Within DFT-HSE06, LaCsSTe (R3m) is found to have a cell volume V (hexagonal axes) of 451.8 Å³ and a number of atoms in the cell of 12.
ThBi2O4I2 (I4/mmm) was studied in r2SCAN+rVV10, where its conventional cell volume equals 382.1 Å³ and its number of atoms in the cell equals 18.
Ga2YLaO6 (I-42m) was studied in DFT-PBE, where its unit cell volume (20 atoms) equals 236.2 Å³ and its volume per atom equals 11.81 Å³.
Pt3Ge (C2/m) was studied in DFT-r2SCAN, where its unit cell volume equals 245.9 Å³ and its number of formula units Z equals 4.
HgKCsF6 (P3m1) was studied in DFT-HSE06, where its volume of the conventional unit cell (Z = 1) equals 173.4 Å³ and its volume per atom equals 19.26 Å³.
Within GFN1-xTB (tight binding), NbWS2Se2 (P3m1) is found to have a unit cell volume (6 atoms) of 105.4 Å³ and a volume per atom of 17.57 Å³.
Au3La4Ge (Pmm2) was studied in DFT-r2SCAN, where its unit-cell volume (Z = 1) equals 222.6 Å³.
FeK3O2 (P41212) was studied in DFT-r2SCAN, where its unit cell volume equals 532.3 Å³, its number of atoms in the cell equals 24 and its volume per atom equals 22.18 Å³.
Ir8Na5B8 (I4/mmm) was studied in r2SCAN+rVV10, where its volume of the conventional unit cell (Z = 2) equals 693.0 Å³ and its volume per atom equals 16.50 Å³.
Within DFT-r2SCAN, ZrLiNO (Pmmn) is found to have a volume of the conventional unit cell of 87.53 Å³ and a number of formula units Z of 2.
Cd4SSe2Te (P3m1) was studied in Stillinger-Weber (force field), where its unit cell volume equals 227.1 Å³ and its number of formula units Z equals 1.
BaGe2 (P6/mmm) was studied in DFT-PBEsol, where its volume of the unit cell (3 atoms) equals 82.28 Å³.
Within DFT-r2SCAN, Mn4ZrHf (F-43m) (remark: doubtful) is found to have a conventional cell volume of 348.4 Å³ and a number of formula units Z of 4.
Within PET-OMat-S (machine-learned potential), Ti2PdNiSi4 (Pm) is found to have a conventional cell volume of 114.3 Å³ and a number of formula units Z of 1.
SrAl2O4 (strontium aluminate) (P21/m) was studied in vdW-DF, where its cell volume (Z = 2) equals 165.3 Å³ and its volume per atom equals 11.81 Å³.
KYSiSe4 (P212121) was studied in r2SCAN+rVV10, where its volume of the unit cell (Z = 4) equals 775.0 Å³.
Within DFT-r2SCAN, ZrTe2O8 (C2/c) is found to have a unit-cell volume (44 atoms) of 578.2 Å³ and a volume per atom of 13.14 Å³.
Cs2CuO2 (P42/mbc) was studied in r2SCAN+rVV10, where its cell volume V (Z = 4) equals 451.2 Å³ and its volume per atom equals 22.56 Å³.
GaAlPSb (R3m) was studied in PET-OMAD-S (machine-learned potential), where its volume of the unit cell (hexagonal axes, 12 atoms) equals 293.2 Å³.
Within DFT-r2SCAN, Ga2AgZr2 (C2/m) is found to have a cell volume V of 375.2 Å³, a number of atoms in the cell of 20 and a volume per atom of 18.76 Å³.
Within rVV10, ordered ReS1.5Se0.5 (Pm) is found to have a cell volume V (6 atoms) of 114.5 Å³.
Within r2SCAN+D3(BJ), ordered Zn0.75Cd0.25At2 (P-3m1) is found to have a cell volume V of 432.1 Å³ and a number of atoms in the cell of 12.
Lu2Ca2O5 (R3m) was studied in DFT-r2SCAN, where its volume of the unit cell (hexagonal axes, 27 atoms) equals 372.6 Å³ and its volume per atom equals 13.80 Å³.
Within optB88-vdW, ZnCaGe (P63/mmc) is found to have a volume of the unit cell (Z = 2) of 130.8 Å³ and a volume per atom of 21.80 Å³.
Sr3BPO3 (P63/mmc) was studied in r2SCAN+D3(BJ), where its volume of the conventional unit cell equals 301.0 Å³ and its number of formula units Z equals 2.
Within PBE+D3(BJ), SbAlSeTe2 (R3m) is found to have a volume of the unit cell (hexagonal axes, 15 atoms) of 402.3 Å³ and a volume per atom of 26.82 Å³.
Within DFT (LDA), Al2In2PSb3 (R3m) is found to have a unit-cell volume (hexagonal axes) of 691.5 Å³, a number of formula units Z of 3 and a volume per atom of 28.81 Å³.
FePt (iron platinum) (P4/nmm) was studied in DFT-HSE06 (remark: doubtful: it relaxed to a cell whose proportions differ from the given one's by over 8%), where its cell volume V equals 56.35 Å³, its number of atoms in the cell equals 4 and its volume per atom equals 14.09 Å³.
Within r2SCAN+rVV10, AgHg4SbTe3 (P-43m) is found to have a unit cell volume of 285.3 Å³ and a number of formula units Z of 1.
Within DFT-PBE, Au2In3Sn (R3m) is found to have a unit cell volume (hexagonal axes) of 462.5 Å³ and a number of formula units Z of 3.
Within AM05, Sn2Pb5S5Se2 (R3m) is found to have a volume of the conventional unit cell (hexagonal axes) of 1091 Å³ and a number of atoms in the cell of 42.
ordered ZnS0.75Te0.25 (P3m1) was studied in DFT-r2SCAN, where its unit cell volume equals 173.3 Å³, its number of atoms in the cell equals 8 and its volume per atom equals 21.67 Å³.